Computed values

| formula | symmetry | theory | remark | result |
|---|---|---|---|---|
| ScCe<sub>3</sub>Tl<sub>3</sub>S<sub>8</sub> | R-3m | r²SCAN+rVV10 | - | minimum scandium–sulfur bond distance d<sub>min</sub> 2.64 Å; minimum cerium–sulfur bond distance d<sub>min</sub> 2.80 Å; minimum thallium–sulfur bond distance d<sub>min</sub> 3.19 Å |
| In<sub>4</sub>Au<sub>4</sub>Mg<sub>3</sub> | Immm | r2SCAN meta-GGA | - | Au 5d partial density of states at the Fermi level per eV per Au atom 0.065; In 5s partial density of states at the Fermi level per eV per In atom 0.11; In 5p partial density of states at the Fermi level per eV per In atom 0.42 |
| Sc3O4Br | P4/mmm | DFT (PBEsol) | without LO-TO splitting | highest-frequency Γ mode without LO–TO splitting 602 cm⁻¹ |
| HfY<sub>2</sub>N<sub>3</sub> | C2/m | HSEsol | - | electronic DOS in a window of about ±0.4 eV centered on the Fermi energy 0.151 states/eV per atom |
| PtSr<sub>2</sub>Br<sub>8</sub> | C2/m | r²SCAN+rVV10 | - | zz component of the Sr electric-field-gradient tensor in its principal axis system -3.34 ×10²¹ V/m²; quadrupole asymmetry parameter for strontium 0.38; magnitude of C<sub>Q</sub>(Sr) 24.6 MHz; highest pure quadrupole resonance frequency of strontium 4.06 MHz |
| InCr<sub>2</sub>Ti | P4<sub>2</sub>/mmc | r2SCAN meta-GGA | - | max. atomic moment 3.35 μB; saturation magnetic polarisation J<sub>s</sub> 0.00 T; magnitude of the spin polarization at the Fermi level 0.00 %; energy advantage of parallel spin alignment over the best alternative arrangement -580 meV per magnetic atom |
| Ti(0001) on MgO(110) (rock salt structure) | - | r²SCAN+rVV10 with HSE06 band edges | - | barrier height Φ<sub>Bn</sub> 2.25 eV |
| Y5ZrZn4 | P4/mmm | r2SCAN meta-GGA | - | elastic constant C<sub>11</sub> 91.4 GPa; elastic constant C<sub>12</sub> 46.1 GPa; elastic constant C<sub>13</sub> 49.6 GPa; elastic constant C<sub>33</sub> 85.0 GPa; elastic constant C<sub>44</sub> 46.7 GPa; elastic constant C<sub>66</sub> 43.7 GPa |
| ordered Rb<sub>3</sub>As<sub>0.5</sub>P<sub>0.5</sub> | P-6m2 | r²SCAN+rVV10 shifted to the HSE06 gap | - | theoretical energy difference ΔE (absorption onset minus band gap) 0.23 eV; optical absorption edge at 10 μm⁻¹ (direct transitions only) 1.72 eV; 589 nm absorption coefficient due to k-conserving transitions 19 per μm; ideal solar cell efficiency η (thickness L = 0.5 μm, direct absorption) 10.2 % |
| Ga<sub>0.75</sub>In<sub>0.25</sub>Sb/Al<sub>0.75</sub>Ga<sub>0.25</sub>As<sub>0.0625</sub>Sb<sub>0.9375</sub>, strained to GaSb (001) | - | HSE06 with spin–orbit coupling | - | ΔE<sub>c</sub> (Al0.75Ga0.25As0.0625Sb0.9375 relative to Ga0.75In0.25Sb) 0.568 eV; ΔE<sub>v</sub> (Ga0.75In0.25Sb relative to Al0.75Ga0.25As0.0625Sb0.9375) 0.444 eV; theoretical E<sub>g</sub>(Ga0.75In0.25Sb) 0.400 eV; theoretical E<sub>g</sub>(Al<sub>0.75</sub>Ga<sub>0.25</sub>As<sub>0.0625</sub>Sb<sub>0.9375</sub>) 1.41 eV |
| IrCrYO<sub>6</sub> | P-31c | r²SCAN+U | - | absolute local spin moment on Cr including SOC 2.23 μB; absolute local spin moment on Ir including SOC 0.95 μB; absolute local spin moment on O including SOC 0.16 μB |
| vacancy-ordered double perovskite PdRb<sub>2</sub>Br<sub>6</sub> | - | r²SCAN+rVV10 | - | B/G 1.96; speed of longitudinal sound waves 2.62 km s⁻¹; transverse wave speed c<sub>T</sub> 1.45 km s⁻¹; mean sound velocity v<sub>m</sub> 1.61 km s⁻¹; θ<sub>Debye</sub> 154 K; theoretical minimum κ<sub>L</sub> 0.31 W/m-K |